DFT results

At the revPBE0 level, PbSnTe2 [R3m] shows a unit cell volume (hexagonal axes) of 436.5 Å³, a number of formula units Z of 3 and a volume per atom of 36.37 Å³. At the DFT-r2SCAN level, Ba1 Cu2 Ni1 [R3m] shows a unit-cell volume (hexagonal axes, 12 atoms) of 246.2 Å³. According to DFT-PBEsol, HfRuSb [F-43m] has a unit cell volume (Z = 4) of 243.8 Å³ and a volume per atom of 20.32 Å³. At the DFT-r2SCAN level, β-RuP4 [P-1] shows a unit-cell volume (15 atoms) of 234.1 Å³ and a volume per atom of 15.61 Å³. According to DFT-r2SCAN, AgPt5Se8 [F-43m] has a unit cell volume of 1205 Å³ and a number of atoms in the cell of 56. At the MACE-MPA-0 (machine-learned potential) level, In2LuAlS6 [R3] shows a cell volume V (hexagonal axes, Z = 3) of 644.1 Å³. According to r2SCAN+rVV10, C14H12N4O2S [P-1] has a conventional cell volume of 650.8 Å³, a number of formula units Z of 2 and a volume per atom of 9.860 Å³. At the PET-MAD-S 1.6 (machine-learned potential) level, body-centered cubic aluminum shows a cell volume (2 atoms) of 32.48 Å³ and a volume per atom of 16.24 Å³. At the PET-OMat-S (machine-learned potential) level, gallium antimonide-I shows a unit cell volume (Z = 4) of 240.2 Å³. At the PET-OMat-S (machine-learned potential) level, Ge1 Re1 [P2_13] shows a cell volume V (Z = 4) of 121.0 Å³. According to DFT-PBEsol, Al2 Mo1 Rh3 [P4/mmm] has a cell volume (Z = 1) of 80.96 Å³. According to DFT-r2SCAN, NaRuO3 [Pnna] has a volume of the unit cell of 232.8 Å³, a number of atoms in the cell of 20 and a volume per atom of 11.64 Å³. According to DFT-r2SCAN, Al3 Ge1 Sr2 [R-3m] has a unit cell volume (hexagonal axes) of 412.6 Å³ and a number of atoms in the cell of 18. At the DFT-PBEsol level, S1 Te1 Zn2 [P-4m2] shows a volume of the unit cell of 93.46 Å³ and a number of atoms in the cell of 4. At the DFT-PBE level, Al1 Ga3 P4 [P-43m] shows a cell volume V of 167.6 Å³ and a number of formula units Z of 1. At the ADP (force field) level, hexagonal close-packed niobium (remark: doubtful: it relaxed to a cell whose proportions differ from the given one's by over 8%) shows a cell volume (2 atoms) of 34.48 Å³ and a volume per atom of 17.24 Å³. At the DFT-PBEsol level, Mo1 Si1 Ti1 [Fmmm] shows a unit cell volume (Z = 8) of 349.1 Å³. At the r2SCAN+U level, manganese(II) phosphate [P2_1/c] shows a conventional cell volume of 314.1 Å³ and a number of atoms in the cell of 26. According to PBE+U, Gd4 Pt7 Si2 [Pbam] has a cell volume of 492.2 Å³ and a number of formula units Z of 2. According to DFT-r2SCAN, Co4 Ge3 Mg3 [P4/mmm] has a unit cell volume of 156.2 Å³ and a number of formula units Z of 1. According to SevenNet-0 (machine-learned potential), Ba2LiAuAs2 [P-6m2] has a conventional cell volume of 167.7 Å³ and a number of formula units Z of 1. According to DFT-r2SCAN, Ag1 Al2 Zr1 [P4/mmm] has a unit-cell volume of 70.58 Å³, a number of formula units Z of 1 and a volume per atom of 17.65 Å³. At the DFT-r2SCAN level, IrSi3As3 [P1] shows a unit cell volume (Z = 1) of 130.5 Å³. According to PET-OMat-S (machine-learned potential), As1 C1 Mn1 Na3 O7 [P2_1/m] has a unit-cell volume (Z = 2) of 342.2 Å³.